Cu2CdSnTe3.6S0.4 (I-42m), random alloy | r²SCAN+rVV10 | volume per atom 28.7 Å³ per atom
RbLaHgS₃ (Cmcm) | r²SCAN+rVV10 | convex hull distance ΔE_hull 16 meV per atom | cohesive energy of the solid 4.04 eV atom⁻¹ | ρ 5.05 g/cc | E_form (SOC) -1.541 eV atom⁻¹
TlBaClF4 (C2/m) | DFT-r2SCAN | energy offset between the first and second valence bands 0.15 eV
Rb₅AuO₂Te (P4/mmm) | DFT-HSE06 | theoretical smallest direct gap 2.42 eV | theoretical electronic band gap E_g with SOC included 2.21 eV | theoretical min. direct gap (incl. SOC) 2.37 eV
Ti₄N₃ (Cmmm) | DFT-r2SCAN | E_form -1.75 eV atom⁻¹
InGa7N8 (Cm), holes | r²SCAN with spin–orbit coupling | (PF/τ)_max (300 K) 13 ×10¹⁰ W/(m K² s) | (PF/τ)_max (600 K) 38 ×10¹⁰ W/(m K² s) | (PF/τ)_max (900 K) 62 ×10¹⁰ W/(m K² s)
Ge₃Te₂Se (P3̄m1), point defect V_Te | DFT-HSE06 (remark: further charges may be stable) | transition level ε(2+/0) measured from the VBM 0.23 eV | transition level ε(2+/0) measured down from the CBM 0.19 eV
zinc selenide, Cl_Se–V_Se center | DFT-HSE06 | total magnetic moment in charge state +3 0 Bohr magnetons
KLaPuBr₆ (P3̄1c) | r²SCAN+rVV10 | total magnetic moment per atom 0.67 μB per atom
V2O5 (Pnma), Mn on V's site | r²SCAN+rVV10, against HSE06's band edges | donor depth below E_c 1.97 eV | acceptor charge transition level referenced to the VBM 2.64 eV | deepest defect transition level, from the nearer of the VBM and CBM 1.59 eV
lithium potassium sulfate (P31c) | DFT-r2SCAN | theoretical electronic band gap 6.11 eV
Li₇I₈ (C2) | G0W0 with spin-orbit coupling | theoretical electronic band gap 3.85 eV
VTiCN (I4₁md) | DFT-PBEsol (remark: without LO-TO splitting) | maximum zone-center phonon frequency (no LO-TO splitting) 689 cm⁻¹
strontium thiogallate (I422) | DFT-r2SCAN | nearest-neighbour bond length d(Ga–S) 2.29 Å | nearest-neighbour bond length d(Sr–S) 3.16 Å
ScPtIn2 (I4/mmm) | DFT-PBEsol | bulk modulus K 85 GPa
InSbSe (Cm) | r²SCAN+rVV10 | 5s-projected electron count per In site in the occupied bands 1.1 | indium 5s band centre (filled states only, valence band top at zero) -5.47 eV | 5p-projected electron count per In site in the occupied bands 1.6 | 5s-projected electron count per Sb site in the occupied bands 1.7 | antimony 5s band centre (filled states only, valence band top at zero) -8.34 eV | 5p-projected electron count per Sb site in the occupied bands 3.2